Computed values

Compound  Space group  System  Functional  Remark  Result  measured
PdNiF<sub>6</sub>  R-3  -  r2SCAN+U and HSE06  -  wavenumber of the most intense infrared band 577 cm-1; integrated IR intensity (strongest peak) 999 km/mol; sum of infrared (IR) band intensities 1920 km/mol; largest ω<sub>LO</sub> among the polar modes 652 cm-1  -
Ag6Al5Si6BO24  P2  -  HSE06 hybrid DFT  -  formation enthalpy -2.34 eV/atom  -
Ba2V3F10  C2/m  -  r2SCAN+U  -  maximum integrated spin magnetization within an atomic sphere 2.25 μ_B  -
cubic TiN(100) on top of cubic BN(100), coincidence cell 2  -  -  r2SCAN+rVV10  this method failed a lab check: work of separation  work of interfacial separation 2.73 J m⁻²  -
cubic perovskite MgRbF<sub>3</sub>  -  -  r2SCAN meta-GGA  -  shear modulus of elasticity 49.7 GPa; Young's modulus of elasticity 123 GPa; ν 0.23; density 4.14 g/cc; bulk modulus −V(∂P/∂V) 76.7 GPa; universal elastic anisotropy index 0.06  -
HfSe  P63/mmc  -  r2SCAN meta-GGA  -  lattice parameter along the a axis 3.450 Å; c lattice constant 7.452 Å; density 11.13 g/cc; avg. NN distance r<sub>NN</sub> 2.727 Å; Se–neighbour distance averaged over the 6 closest atoms 2.727 Å  -
Pt<sub>2</sub>Ge<sub>3</sub>  P6<sub>3</sub>/mmc  -  r2SCAN meta-GGA  -  absorption cross section per particle volume (C<sub>abs</sub>/V) for a small sphere immersed in water, 400 to 700 nm 13 μm²/μm³; absorption cross section per particle volume (C<sub>abs</sub>/V) for a small sphere immersed in water, 700 to 1350 nm 4.4 μm²/μm³  -
In<sub>4</sub>BaGe<sub>2</sub>  P4<sub>2</sub>/mnm  -  r2SCAN meta-GGA  -  Ge 4s PDOS per atom integrated over occupied states 1.5; centre of gravity of the occupied Ge 4s states with respect to the Fermi energy -8.01 eV; Ge 4p PDOS per atom integrated over occupied states 2.9; centre of gravity of the occupied Ge 4p states with respect to the Fermi energy -2.83 eV  -
Te4O9  R-3  N on O's site, site 18f at 0.03 0.77 0.55  HSE06 hybrid DFT  further charges may be stable  (+3/+2) thermodynamic transition level above the valence band edge 0.65 eV; (+3/+2) thermodynamic transition level below the conduction band edge 2.92 eV; (+2/+1) thermodynamic transition level above the valence band edge 1.35 eV; (+2/+1) thermodynamic transition level below the conduction band edge 2.22 eV; (+1/−1) thermodynamic transition level above the valence band edge 1.54 eV; (+1/−1) thermodynamic transition level below the conduction band edge 2.03 eV  -
CdCu<sub>2</sub>Cs<sub>2</sub>Br<sub>6</sub>  C2/m  -  r2SCAN+rVV10  -  ΔE<sub>hull</sub> 36 meV atom⁻¹; atomization energy per atom 2.98 eV/atom; density 4.76 g/cc  -
Sn<sub>4</sub>Ni<sub>2</sub>Pd  R-3m  neutral Sn vacancy (10-fold site), 28-atom supercell, referenced to the pure elements  DFT (PBEsol)  -  formation enthalpy 1.65 eV  -
Sc3AlN2  P63/mmc  (10-10) surface, ending in 0.5 Al (out of ScAl) over Sc (out of ScN), N (out of ScN), ScAl0.5 (out of ScAl) and ScN  r2SCAN meta-GGA  -  direction-averaged surface stress (tensile positive) 1.3 N/m  -
Ga<sub>3</sub>In<sub>8</sub>Ba<sub>3</sub>  C2/m  -  r2SCAN meta-GGA  -  computed band gap E<sub>g</sub> 0.00 eV  -
Ga<sub>2</sub>Se<sub>5</sub> (10-1)  C2/m  outermost layer a half layer of Se, subsurface Se and Se, from the bulk band edges  r2SCAN+rVV10  -  E<sub>vac</sub> − E<sub>VBM</sub> 5.46 eV  -
Al<sub>2</sub>Np (111)  Fd-3m  outermost layer Np, subsurface Al  r2SCAN meta-GGA  -  work function φ 3.07 eV  -
Pd<sub>2</sub>LaGe (100)  Pnma  outermost layer La, subsurface Ge  r2SCAN meta-GGA  -  work function φ 2.66 eV  -
Zr3Cu4Sn4  I-42m  -  r2SCAN meta-GGA  -  interband absorption onset energy 0.53 eV; solar absorptance α<sub>s</sub> (opaque) 49 %; luminous transmittance T<sub>lum</sub> for a 10 nm thin film 27 %; spectral extent of optical hyperbolicity 0.00 eV; interband ε<sub>2</sub> averaged over 800–2500 nm 20  -
SrNi3Ge2  C2/m  -  r2SCAN meta-GGA  -  reflectivity (450 nm) 42 %; reflectivity (550 nm) 50 %; reflectivity (633 nm) 57 %; reflectivity (650 nm) 58 %  -
Ag2MgF4  Cmmm  -  r2SCAN meta-GGA  -  shear modulus of elasticity 15.3 GPa; Young's modulus of elasticity 42.2 GPa; ν 0.38; density 4.74 g/cc; bulk modulus −V(∂P/∂V) 57.5 GPa; universal elastic anisotropy index 1.3  -
Zr<sub>2</sub>BaO<sub>5</sub>  Cmcm  -  r2SCAN meta-GGA  -  bulk modulus 146 GPa  -
ScCu2Au  I4/mmm  -  r2SCAN meta-GGA  -  position of the reflectivity dip 450 nm; reflectivity at the dip wavelength 42 %  -
ScSbO3  R3m  -  r2SCAN meta-GGA  -  mean atomic volume 14.8 Å³/atom  -
tetragonal TaO<sub>5</sub>P  -  -  r2SCAN meta-GGA  -  formation enthalpy -2.79 eV/atom  -
WZnO<sub>4</sub>  P-1  -  r2SCAN+U  -  density 6.76 g/cc  WZnO4 (P2/c): density = 7.87 g/cm³
ZrPd<sub>2</sub>Ge  Cmcm  -  r2SCAN meta-GGA  -  distance between the nearest palladium and germanium atoms 2.52 Å; distance between the nearest zirconium and germanium atoms 2.81 Å  -
AuFeTe<sub>4</sub>  C2/m  -  r2SCAN+SOC  -  spin magnetization 0.20 T  -
fcc Ir  Fm-3m  -  Meep, on r2SCAN  -  WGP ER (λ = 365 nm) 32.9 dB; WGP transmission T (λ = 365 nm) 75 %  -
ordered Hf<sub>0.5</sub>Zr<sub>0.5</sub>O<sub>2</sub>  Cmmm  substitutional Cu on the Hf site  r2SCAN with HSE06 band edges  -  (−1/−2) thermodynamic transition level above the valence band edge 1.83 eV; (−1/−2) thermodynamic transition level below the conduction band edge 3.46 eV; (−2/−3) thermodynamic transition level above the valence band edge 3.48 eV; (−2/−3) thermodynamic transition level below the conduction band edge 1.81 eV  -
L12 TiPd3  Pm-3m  (100) surface, ending in half a plane of Pd over TiPd  r2SCAN meta-GGA  -  work function φ 4.41 eV  -
CuNiCa<sub>2</sub>P<sub>2</sub>  P-6m2  -  r2SCAN meta-GGA  -  position of the reflectivity dip 720 nm; reflectivity at the dip wavelength 32 %  -
PtPdSb  P4/nmm  -  r2SCAN meta-GGA  -  distance between the nearest palladium and antimony atoms 2.62 Å; distance between the nearest platinum and antimony atoms 2.74 Å  -
GeSnSe2  P4/mmm  -  HSE06 hybrid DFT  -  formation enthalpy -0.23 eV/atom  -